Compound & Space group & Theory & Result \\
\hline
Cr$_{3}$Rb$_{2}$As$_{3}$ & Amm2 & r²SCAN & shear modulus G 20.0 GPa; elastic modulus 49.3 GPa; Poisson's ratio 0.23; calculated density 4.47 g/cm3; inverse volume compressibility 29.9 GPa; Ranganathan–Ostoja-Starzewski anisotropy index 0.91 \\
BeCu$_{4}$O$_{5}$ & I$\bar{4}$m2 & r2SCAN+U & shear modulus G 37 GPa; elastic modulus 105 GPa \\
Ca2ZrF8 & I-42m & r²SCAN & shear modulus G 30.7 GPa; elastic modulus 82.8 GPa; Poisson's ratio 0.35; calculated density 3.54 g/cm3; inverse volume compressibility 90.4 GPa; Ranganathan–Ostoja-Starzewski anisotropy index 0.83 \\
AlRb$_{2}$H$_{5}$ & P4/mmm & r²SCAN & shear modulus G 16 GPa; elastic modulus 37 GPa \\
Sc$_{3}$NaTe$_{4}$ & I4/mmm & r2SCAN+rVV10 & shear modulus G 35 GPa; elastic modulus 88 GPa \\
Ag$_{5}$Pt$_{2}$ & C2/m & r²SCAN & shear modulus G 39.9 GPa; elastic modulus 109 GPa; Poisson's ratio 0.37; calculated density 13.3 g/cm3; inverse volume compressibility 138 GPa; Ranganathan–Ostoja-Starzewski anisotropy index 1.3 \\
Pd$_{9}$Co$_{4}$Fe$_{3}$Mn$_{2}$ & P4/mmm & r²SCAN & shear modulus G 74 GPa; elastic modulus 195 GPa \\
C$_{5}$H$_{12}$O$_{4}$ & I$\bar{4}$ & r2SCAN+rVV10 & shear modulus G 8.9 GPa; elastic modulus 23.9 GPa; Poisson's ratio 0.34; calculated density 1.50 g/cm3; inverse volume compressibility 20.8 GPa; Ranganathan–Ostoja-Starzewski anisotropy index 2.4 \\
Cs2K4Pd3C6 & C2221 & r²SCAN & shear modulus G 13 GPa; elastic modulus 35 GPa \\
SnZnRhLi & F$\bar{4}$3m & r²SCAN & shear modulus G 37 GPa; elastic modulus 99 GPa \\
Sn$_{2}$Al$_{6}$Co & P$\bar{6}$2m & r²SCAN & shear modulus G 33 GPa; elastic modulus 86 GPa \\
IrSiP & Pmn21 & r²SCAN & shear modulus G 139 GPa; elastic modulus 339 GPa \\